First-principles data

DFT (r2SCAN) run on tetragonal AgPd2Ca3 (#123) (remark: metallic, and in good metals electrons carry most of the heat) finished: ratio of bulk modulus to shear modulus = 2.17, longitudinal acoustic velocity = 3.98 km s⁻¹, transverse acoustic velocity = 2.13 km s⁻¹, average acoustic velocity = 2.38 km s⁻¹, Θ_D = 250 K, κ_min = 0.57 W/(m K)
DFT (r2SCAN) run on cubic RuNi4Zr (#216) (remark: metallic, and in good metals electrons carry most of the heat) finished: ratio of bulk modulus to shear modulus = 2.05, longitudinal acoustic velocity = 5.97 km s⁻¹, transverse acoustic velocity = 3.25 km s⁻¹, average acoustic velocity = 3.62 km s⁻¹, Θ_D = 463 K, κ_min = 1.3 W/(m K)
DFT (r2SCAN) run on orthorhombic In4PtCa (#63) (remark: metallic, and in good metals electrons carry most of the heat) finished: ratio of bulk modulus to shear modulus = 2.25, longitudinal acoustic velocity = 3.61 km s⁻¹, transverse acoustic velocity = 1.91 km s⁻¹, average acoustic velocity = 2.13 km s⁻¹, Θ_D = 221 K, κ_min = 0.50 W/(m K)
DFT (r2SCAN) run on monoclinic Al2InBiS6 (#15) finished: ratio of bulk modulus to shear modulus = 2.46, longitudinal acoustic velocity = 5.04 km s⁻¹, transverse acoustic velocity = 2.59 km s⁻¹, average acoustic velocity = 2.90 km s⁻¹, Θ_D = 303 K, κ_min = 0.70 W/(m K)
r2SCAN+U run on majindeite (Mo3Mg2O8) finished: ratio of bulk modulus to shear modulus = 2.11, longitudinal acoustic velocity = 7.34 km s⁻¹, transverse acoustic velocity = 3.95 km s⁻¹, average acoustic velocity = 4.41 km s⁻¹, Θ_D = 591 K, κ_min = 1.7 W/(m K)
DFT (r2SCAN) run on rhombohedral Hf8C5N3 (#166) (remark: metallic, and in good metals electrons carry most of the heat) finished: ratio of bulk modulus to shear modulus = 1.27, longitudinal acoustic velocity = 6.38 km s⁻¹, transverse acoustic velocity = 3.95 km s⁻¹, average acoustic velocity = 4.36 km s⁻¹, Θ_D = 564 K, κ_min = 1.5 W/(m K)
DFT (r2SCAN) run on orthorhombic niobium monoboride (#62) (remark: metallic, and in good metals electrons carry most of the heat) finished: ratio of bulk modulus to shear modulus = 1.31, longitudinal acoustic velocity = 8.56 km s⁻¹, transverse acoustic velocity = 5.27 km s⁻¹, average acoustic velocity = 5.81 km s⁻¹, Θ_D = 768 K, κ_min = 2.1 W/(m K) [lab value: NbB (Cmcm): Debye temperature = 566 K (calorimetric, traces of Nb3B2, low-temperature specific heat)]
DFT (r2SCAN) run on triclinic RuLaCa2O6 (#2) finished: ratio of bulk modulus to shear modulus = 2.25, longitudinal acoustic velocity = 6.56 km s⁻¹, transverse acoustic velocity = 3.46 km s⁻¹, average acoustic velocity = 3.87 km s⁻¹, Θ_D = 487 K, κ_min = 1.3 W/(m K)
DFT (r2SCAN) run on orthorhombic Ge2ON2 (#36) finished: ratio of bulk modulus to shear modulus = 1.30, longitudinal acoustic velocity = 6.16 km s⁻¹, transverse acoustic velocity = 3.80 km s⁻¹, average acoustic velocity = 4.19 km s⁻¹, Θ_D = 520 K, κ_min = 1.3 W/(m K)
DFT (r2SCAN) run on monoclinic Ag3YP2S8 (#15) finished: ratio of bulk modulus to shear modulus = 3.31, longitudinal acoustic velocity = 3.79 km s⁻¹, transverse acoustic velocity = 1.76 km s⁻¹, average acoustic velocity = 1.98 km s⁻¹, Θ_D = 210 K, κ_min = 0.51 W/(m K)
DFT (r2SCAN) run on orthorhombic In4CoCa (#51) (remark: metallic, and in good metals electrons carry most of the heat) finished: ratio of bulk modulus to shear modulus = 1.51, longitudinal acoustic velocity = 3.93 km s⁻¹, transverse acoustic velocity = 2.33 km s⁻¹, average acoustic velocity = 2.58 km s⁻¹, Θ_D = 274 K, κ_min = 0.61 W/(m K)
DFT (r2SCAN) run on MgAgAu2Zn (P21/m) (remark: metallic, and in good metals electrons carry most of the heat) finished: ratio of bulk modulus to shear modulus = 4.80, longitudinal acoustic velocity = 3.35 km s⁻¹, transverse acoustic velocity = 1.35 km s⁻¹, average acoustic velocity = 1.53 km s⁻¹, Θ_D = 178 K, κ_min = 0.51 W/(m K)
DFT (r2SCAN) run on monoclinic Ga4Pd2Sc3 (#12) (remark: metallic, and in good metals electrons carry most of the heat) finished: ratio of bulk modulus to shear modulus = 1.88, longitudinal acoustic velocity = 5.26 km s⁻¹, transverse acoustic velocity = 2.93 km s⁻¹, average acoustic velocity = 3.27 km s⁻¹, Θ_D = 376 K, κ_min = 0.92 W/(m K)
r2SCAN+rVV10 run on Mn2Te2Se (R-3m) (remark: metallic, and in good metals electrons carry most of the heat) finished: ratio of bulk modulus to shear modulus = 2.32, longitudinal acoustic velocity = 3.01 km s⁻¹, transverse acoustic velocity = 1.58 km s⁻¹, average acoustic velocity = 1.76 km s⁻¹, Θ_D = 181 K, κ_min = 0.41 W/(m K)
DFT (r2SCAN) run on MgAg8In2 (C2/m) (remark: metallic, and in good metals electrons carry most of the heat) finished: ratio of bulk modulus to shear modulus = 4.22, longitudinal acoustic velocity = 3.54 km s⁻¹, transverse acoustic velocity = 1.50 km s⁻¹, average acoustic velocity = 1.70 km s⁻¹, Θ_D = 192 K, κ_min = 0.53 W/(m K)
r2SCAN+rVV10 run on cubic BiPtCa (#216) (remark: metallic, and in good metals electrons carry most of the heat) finished: ratio of bulk modulus to shear modulus = 2.58, longitudinal acoustic velocity = 3.44 km s⁻¹, transverse acoustic velocity = 1.74 km s⁻¹, average acoustic velocity = 1.95 km s⁻¹, Θ_D = 198 K, κ_min = 0.45 W/(m K)
DFT (r2SCAN) run on tetragonal Cr5V4Nb (#123) (remark: metallic, and in good metals electrons carry most of the heat) finished: ratio of bulk modulus to shear modulus = 2.31, longitudinal acoustic velocity = 5.64 km s⁻¹, transverse acoustic velocity = 2.95 km s⁻¹, average acoustic velocity = 3.31 km s⁻¹, Θ_D = 415 K, κ_min = 1.1 W/(m K)
DFT (r2SCAN) run on tetragonal MgCa3Sr4 (#123) (remark: metallic, and in good metals electrons carry most of the heat) finished: ratio of bulk modulus to shear modulus = 1.92, longitudinal acoustic velocity = 3.47 km s⁻¹, transverse acoustic velocity = 1.92 km s⁻¹, average acoustic velocity = 2.14 km s⁻¹, Θ_D = 177 K, κ_min = 0.31 W/(m K)
DFT (r2SCAN) run on cubic GaNiCoMn (#216) (remark: metallic, and in good metals electrons carry most of the heat) finished: ratio of bulk modulus to shear modulus = 1.88, longitudinal acoustic velocity = 6.01 km s⁻¹, transverse acoustic velocity = 3.35 km s⁻¹, average acoustic velocity = 3.73 km s⁻¹, Θ_D = 488 K, κ_min = 1.4 W/(m K)
DFT (r2SCAN) run on tetragonal Ru2Ta2Y (#139) (remark: metallic, and in good metals electrons carry most of the heat) finished: ratio of bulk modulus to shear modulus = 3.75, longitudinal acoustic velocity = 4.55 km s⁻¹, transverse acoustic velocity = 2.02 km s⁻¹, average acoustic velocity = 2.28 km s⁻¹, Θ_D = 250 K, κ_min = 0.65 W/(m K)
DFT (r2SCAN) run on rhombohedral Ru3FeSc2 (#166) (remark: metallic, and in good metals electrons carry most of the heat) finished: ratio of bulk modulus to shear modulus = 3.32, longitudinal acoustic velocity = 5.63 km s⁻¹, transverse acoustic velocity = 2.61 km s⁻¹, average acoustic velocity = 2.94 km s⁻¹, Θ_D = 349 K, κ_min = 0.96 W/(m K)
DFT (r2SCAN) run on orthorhombic AlTa3B4 (#47) (remark: metallic, and in good metals electrons carry most of the heat) finished: ratio of bulk modulus to shear modulus = 2.07, longitudinal acoustic velocity = 6.00 km s⁻¹, transverse acoustic velocity = 3.25 km s⁻¹, average acoustic velocity = 3.63 km s⁻¹, Θ_D = 488 K, κ_min = 1.4 W/(m K)
r2SCAN+rVV10 run on monoclinic arsenious oxide (#4) finished: ratio of bulk modulus to shear modulus = 1.46, longitudinal acoustic velocity = 3.07 km s⁻¹, transverse acoustic velocity = 1.83 km s⁻¹, average acoustic velocity = 2.03 km s⁻¹, Θ_D = 240 K, κ_min = 0.59 W/(m K) [lab value: As2O3 (phase not stated): Debye temperature = 140 K (calorimetric)]
DFT (r2SCAN) run on rhombohedral ZnAgPt2Sc4 (#166) (remark: metallic, and in good metals electrons carry most of the heat) finished: ratio of bulk modulus to shear modulus = 2.77, longitudinal acoustic velocity = 4.55 km s⁻¹, transverse acoustic velocity = 2.25 km s⁻¹, average acoustic velocity = 2.52 km s⁻¹, Θ_D = 285 K, κ_min = 0.73 W/(m K)